| Formula | Symmetry | System | Method | Remark | Result |
|---|---|---|---|---|---|
| CuIn$_7$Se$_{10}$ | P1 | temperature: 300 | DFT-r2SCAN | - | c-axis phonon thermal conductivity κ$_{ph}$ at T = 300 K (Boltzmann transport equation, r²SCAN meta-GGA) 1.46 W m⁻¹ K⁻¹ |
| Ba2La2ZnW2O12 | R-3 | - | DFT-r2SCAN | - | electron effective mass m* 3.30 mₑ |
| amorphous SiCN:H (51 at.% Si, 21 at.% C, 15 at.% N and 13 at.% H, 2.253 g/cm3) | - | - | r²SCAN with HSE06's shift | a learned potential made the glass; this method failed a lab check: refractive index | refractive index n at λ = 633 nm 2.764 |
| CuPdS$_4$Sn | Imma | - | DFT-r2SCAN | - | C11 132 GPa; C12 51.7 GPa; C13 74.5 GPa; C22 155 GPa; C23 69.6 GPa; C33 129 GPa |
| amorphous Hf$_{19.4}$Nb$_{11.9}$O$_{68.7}$ | - | - | r²SCAN+rVV10 | a learned potential made the glass; this method failed its lab check; its conductivities tend to be low | thermal conductivity at 600 K from Allen-Feldman theory 0.940 W m⁻¹ K⁻¹ |
| CdCl$_2$SSn | Cmcm | - | DFT-HSE06 | - | theoretical electronic band gap of a single layer 3.92 eV |
| amorphous Si$_{22.8}$Al$_{4.8}$Ti$_{4.2}$B$_{2.8}$O$_{65.4}$ | - | - | r²SCAN+rVV10 | a learned potential made the glass | gravimetric density 2.480 g/cm3; elastic modulus (E) 69.767 GPa; avg. CN of cations 4.014; bond length (mean) 1.655 Å; formation energy relative to the pure elements -2.971 eV atom⁻¹ |
| SrMgAu2Ga2 | P-3m1 | (10-10) surface, 3.9 Å film | DFT-HSE06 | doubtful: it includes the strain energy of another functional's geometry | surface energy 1.01 J/m2 |
| NiP$_3$Si$_2$ | Imm2 | - | DFT-r2SCAN | - | small-sphere absorption in water over the 400–700 nm range 6.5 μm²/μm³; small-sphere absorption in water over the 700–1350 nm range 6.3 μm²/μm³ |
| Cu$_2$IrO$_5$ (100) | C2/c | O-terminated, with Cu beneath | DFT-r2SCAN | - | direction-averaged surface stress (tensile positive) 3.7 N/m |
| CsMoN$_3$O$_{11}$ | C2 | - | DFT-r2SCAN | - | cell volume per atom 15.6 A^3/atom |
| CsCl-type lithium auride | Pm$\bar{3}$m | - | DFT-r2SCAN | - | free-carrier plasma energy without interband screening 7.68 eV; lowest plasmon excitation energy 7.79 eV; −ε′/ε″ (633 nm) 1.6; solar absorptance of an opaque sample 20 %; luminous transmittance of a 10 nm thick film 27 %; interband ε$_2$ averaged over 800–2500 nm 27 |
| Ag$_3$Br$_8$Zr | R$\bar{3}$m | - | r²SCAN+rVV10 | - | V$_{zz}$ at the Ag nucleus 1.76 ×10²¹ V/m²; asymmetry parameter of the electric field gradient at Ag 0.66; V$_{zz}$ at the Zr nucleus -1.63 ×10²¹ V/m²; asymmetry parameter of the electric field gradient at Zr 0.00; magnitude of the Zr quadrupole coupling constant 6.93 MHz; highest Zr NQR frequency 2.08 MHz |
| Cl$_4$Fr$_2$Sn | I4/mmm | - | BLYP+SOC | - | minimum optical phonon frequency ω$_{min}$ at the Γ point (imaginary modes negative) -58.33 cm-1 |
| Sn(AsO4)F | Pnma | electrons | HSE06 + spin-orbit coupling | - | S (900 K, doping 1e+18 cm⁻³) -512 μV K⁻¹; S (900 K, doping 1e+19 cm⁻³) -316 μV K⁻¹; S (900 K, doping 1e+20 cm⁻³) -139 μV K⁻¹ |
| Ta2NbRe4 | C2/m | - | HSE12s | - | cell volume per atom 15.8 A^3/atom |